Ni3Pt (Pmmn) | DFT-r2SCAN | mean Bader basin volume (Ni) 10.3 Å³ | mean Bader basin volume (Pt) 16.8 Å³
K3TlPd3O8 (potassium thallium palladium oxide) (No. 12) | DFT-r2SCAN | field gradient Vzz (Tl) 43.7 ×10²¹ V/m² | field gradient's asymmetry (Tl) 0.26
SiSSe (No. 46), +2% (010) biaxial strain | PET-OMAD-S+D3(BJ) (machine-learned potential) (remark: doubtful: it relaxed to a cell whose proportions differ from the given one's by over 8%) | lowest optical phonon at the zone centre (negative if imaginary) 80.37 cm⁻¹
Fr2RbPbF6 (francium rubidium lead fluoride) (No. 225) | DFT-r2SCAN | electrons per atom (filled shells, Rb 4p) 6.0 | band centre from the valence band top (filled shells, Rb 4p) -9.41 eV | electrons per atom (filled shells, Pb 6s) 1.4 | band centre from the valence band top (filled shells, Pb 6s) -5.87 eV | electrons per atom (filled shells, Pb 6p) 0.7 | band centre from the valence band top (filled shells, Pb 6p) -4.72 eV
BaSrMgSi2O7 (No. 4), Al atom occupying a Mg lattice site (Al_Mg) | DFT-HSE06 | transition level above valence band (+1/-1) 6.06 eV | transition level below conduction band (+1/-1) 0.24 eV
C38H8F20Mo2N2O8 (No. 2) | r2SCAN+rVV10 | energy above hull 365 meV/atom | cohesive energy 5.48 eV/atom | density 2.24 g/cm³
non-crystalline Zr–O (33.3 at.% Zr and 66.7 at.% O), Pt atom occupying a Zr site (Pt_Zr) | DFT-HSE06 (remark: this method missed its lab check; a learned potential made the glass; often inside a band) | standard deviation over sites of the vertical level above valence band (charge -3 to -4) 0.34 eV
Cu2Al2S3Te (No. 5) | mBJ | mean electron effective mass 0.32 electron masses
VCr3Ir4 (I4/mmm) | DFT-r2SCAN | bulk modulus 239 GPa
AgCoSe2 (silver cobalt selenide) (No. 12) | DFT-r2SCAN | resistivity times mean free path along worst axis 899 ×10⁻¹⁶ Ω m²
Fe2InO4 (Cm) | r2SCAN+U | electron density of states mass 0.97 m_e | effective density of conduction states at 300 K 2.4e+19 per cm³ | distance to the next conduction band of its spin 0.16 eV | hole mass 5.7 m_e | hole density of states mass 6.6 m_e | effective density of valence states at 300 K 4.3e+20 per cm³
NH4CdCl3 (No. 62) | r2SCAN + spin-orbit coupling | valence spin splitting 0.00 meV | valence spin splitting coefficient α 0.00 eV Å | conduction spin splitting 0.00 meV | conduction spin splitting coefficient α 0.00 eV Å
(NixFe1−x)2GeO4 (x = 0.25) (No. 227), configurationally random alloy | r2SCAN+U | mixing energy 3.5 meV/atom | interaction parameter 0.065 eV per shared site | net spin moment 0.00 μB/atom | density 5.63 g/cm³ | volume above Vegard's law 0.0 %
CeMn2GaO6 (R3) | r2SCAN+U | energy above hull 153 meV/atom | density 6.08 g/cm³
α-quartz SiO2 (No. 154), H–Hf complex (H_i–Hf_Si) | DFT-r2SCAN | binding energy (positive if they attract) (Hf_Si(0) + H_i(+1) → Hf_Si–H_i(+1)) 0.27 eV | binding energy (positive if they attract) (Hf_Si(0) + H_i(-1) → Hf_Si–H_i(-1)) 0.77 eV
PrAuGe (P63mc) | DFT-HSE06 | undoped conductivity over relaxation time (300 K) 89 ×10¹⁸ per Ω m s | undoped conductivity over relaxation time (600 K) 93 ×10¹⁸ per Ω m s | undoped conductivity over relaxation time (900 K) 99 ×10¹⁸ per Ω m s
CoSi2 (110) on GaP (110) | r2SCAN+rVV10 (remark: this method failed a lab check: work of separation) | work of separation 2.04 J/m²
Sr4SiGeO8 (No. 22), +1.5% shear, axes [100] and [001] | B3LYP | lowest optical phonon at the zone centre (negative if imaginary) 74.63 cm⁻¹
Cr-Rh compound CrRh3 (No. 221), +2% (001) biaxial strain | DFT (LDA) | volume 13.1 Å³ per atom
Co-Zn compound CoZn15 (No. 187) | DFT-r2SCAN | resistivity times mean free path along worst axis 14.8 ×10⁻¹⁶ Ω m² | spin polarisation of current 43 %
Re2SSe2Te (No. 2), 2D slab, layer count 1 | HSE06+D3 | theoretical smallest direct gap 2.042 eV
Cs-Rb-Zn-Bi compound Cs2Rb2ZnBi2 (No. 166) | r2SCAN+rVV10 shifted to the HSE06 gap | refractive index at 589 nm (across c) 2.71 | refractive index at 589 nm (along c) 4.43
Gd2Fe2Br (gadolinium iron bromide) (No. 194) | DFT-r2SCAN | volume 22.3 Å³ per atom
KLaMo2O8 (potassium lanthanum molybdenum oxide) (No. 164) | DFT-r2SCAN | energy above hull 64 meV/atom | cohesive energy 5.81 eV/atom | density 3.43 g/cm³
Cu11V6O26 (P-1) | DFT-r2SCAN | electrons per atom (filled shells, Cu 3d) 9.2 | band centre from the valence band top (filled shells, Cu 3d) -2.10 eV | electrons per atom (filled shells, V 3d) 3.0 | band centre from the valence band top (filled shells, V 3d) -3.97 eV | electrons per atom (filled shells, O 2p) 4.9 | band centre from the valence band top (filled shells, O 2p) -3.54 eV
Ta-Be compound Ta3Be2 (No. 127) | DFT-r2SCAN | absorption of a small sphere in water (400 to 700 nm) 17 μm²/μm³ | absorption of a small sphere in water (700 to 1350 nm) 6.1 μm²/μm³
InGaN2 (indium gallium nitride) (No. 26) | r2SCAN shifted to the HSE06 gap | theoretical onset above band gap 0.09 eV | onset of direct absorption at 10 per μm 2.80 eV | direct absorption at 589 nm 6.2 per μm | efficiency of an ideal solar cell 0.5 μm thick by direct absorption 28.1 %
Ba-Pd-Sn compound BaPdSn (No. 198), (001) surface plane, t_film = 10.6 Å | r2SCAN+SOC | density of states within about 0.2 eV of the Fermi level 0.581 states/eV per atom
Rh2O3(II), neutral O-site vacancy (V_O), Wyckoff position 4c at (0, 0.55, 0.25), O-rich limit | DFT-r2SCAN | unrelaxed formation energy 3.39 eV | change of net moment 0.0 μB
WTe2 (001) on BiInO3 (010) | r2SCAN+rVV10 (remark: this method failed a lab check: work of separation) | work of separation 0.424 J/m²
Mg-Rh-Pd compound Mg2RhPd (No. 225) | DFT-r2SCAN | mean Bader charge (Mg) 1.58 e | mean Bader charge (Rh) -1.66 e | mean Bader charge (Pd) -1.51 e
P4mm BaTiO3(210) on I-42d AgInTe2(110), fit 2 | r2SCAN+rVV10 | work of separation 0.766 J/m² | shortest distance across 2.09 Å | interface dipole -1.32 eV